DFT results

Compound & Space group & Method & Result \\
\hline
Fe4Co & C2/m & PET-OMat-S (machine-learned potential) & cell volume 106.7 Å³; number of atoms in the cell 10; volume per atom 10.67 Å³ \\
rock-salt ZrN & - & PET-OMAD-S (machine-learned potential) & cell volume (8 atoms) 94.22 Å³ \\
C15 NbCo2 & - & PET-OMat-S (machine-learned potential) & cell volume (24 atoms) 303.5 Å³ \\
irarsite (IrAsS) & P2_13 & vdW-DF3-opt2 & cell volume (Z = 4) 197.0 Å³ \\
Cs2AgGaF6 & R-3m & r2SCAN+rVV10 & cell volume (hexagonal axes, Z = 6) 1052 Å³; volume per atom 17.53 Å³ \\
CaSnGeO5 & C2/c & HSE & cell volume 413.1 Å³; number of formula units Z 4 \\
La4Os12Ir3As49 & R-3 & r²SCAN & cell volume (hexagonal axes, Z = 3) 3821 Å³ \\
Li3SbS4 & I-43m & HSE & cell volume (Z = 2) 319.5 Å³ \\
Cd3Hg3S3Te2Se & P31m & RPBE & cell volume (12 atoms) 381.0 Å³ \\
PdSiS3 & C2/m & r2SCAN+rVV10 & cell volume 414.6 Å³; number of formula units Z 4 \\
AgThNSe & P4/nmm & HSE & cell volume (Z = 2) 159.3 Å³; volume per atom 19.91 Å³ \\
BaGd2CuO5 & Pnma & B3LYP & cell volume 528.1 Å³; number of atoms in the cell 36; volume per atom 14.67 Å³ \\
In2CuSn3 & P6_3/mmc & GGA-PBEsol & cell volume (12 atoms) 298.0 Å³ \\
CoNiAu2Sn8 & Fmmm & GGA-PBEsol & cell volume 1060 Å³; number of formula units Z 4 \\
Pb7S6Se & C2/m & r²SCAN & cell volume 757.3 Å³; number of atoms in the cell 28 \\
Tl4Te3S8 & R-3m & GGA-PBE & cell volume (hexagonal axes, 45 atoms) 1206 Å³ \\
MgSO4 & I-4 & PET-OMat-S (machine-learned potential) & cell volume (12 atoms) 214.4 Å³ \\
Ba2GdCu3O6 & P4/mmm & r2SCAN+U & cell volume (Z = 1) 178.0 Å³; volume per atom 14.83 Å³ \\
Ca5Ti4O13 & Cmc21 & r²SCAN & cell volume 1016 Å³; number of atoms in the cell 88 \\
19H-SiC & P3m1 & Tersoff (force field) & cell volume 372.4 Å³; number of formula units Z 19; volume per atom 9.799 Å³ \\
Mn2Ir2Ni5 & C2/m & MACE-MPA-0 (machine-learned potential) & cell volume (18 atoms) 220.2 Å³; volume per atom 12.23 Å³ \\
TaMo3W2Al2 & I4mm & r²SCAN & cell volume (16 atoms) 253.2 Å³ \\
CrGeSe3 & R-3 & r2SCAN+rVV10 & cell volume (hexagonal axes, 30 atoms) 675.0 Å³; volume per atom 22.50 Å³ \\
ordered Ga0.75In0.25P0.75Sb0.25 & Amm2 & HSE & cell volume 378.7 Å³; number of atoms in the cell 16; volume per atom 23.67 Å³ \\
B2AsSb & R3m & GGA-PBEsol & cell volume (hexagonal axes) 188.9 Å³; number of atoms in the cell 12; volume per atom 15.74 Å³ \\
AgCu3Ni2Sn2 & Pmm2 & GGA-PBEsol & cell volume (Z = 1) 112.4 Å³ \\
In5ScN6 & P31m & PET-MAD-S 1.6 (machine-learned potential) & cell volume 185.1 Å³; number of atoms in the cell 12 \\
Ca2GeSe3 & Immm & r2SCAN+rVV10 & cell volume (Z = 2) 296.9 Å³ \\
VTiCN & R3m & AM05 & cell volume (hexagonal axes, 12 atoms) 108.9 Å³ \\
Hf2TaO2N & Amm2 & r²SCAN & cell volume 145.6 Å³; number of formula units Z 2 \\
InGaAl2N3P & Imm2 & PET-OMat-S (machine-learned potential) & cell volume (32 atoms) 458.9 Å³; volume per atom 14.34 Å³ \\
MnP-type PdGe & Pnma & GGA-PBEsol & cell volume (8 atoms) 126.7 Å³ \\